We ran DFT (r2SCAN) on half-Heusler ScRhTe and found that its electronic permittivity by r2SCAN is 14.95.

We ran DFT (r2SCAN) on orthorhombic WF₆ and found that its electronic permittivity by r2SCAN is 2.30.

When tetragonal Ag₂MgGeO₄ (I4̄) is calculated with DFT (r2SCAN), the electronic permittivity by r2SCAN is 4.13.

We ran DFT (r2SCAN) on trigonal LiP (P3₂21) and found that its electronic permittivity by r2SCAN is 12.48.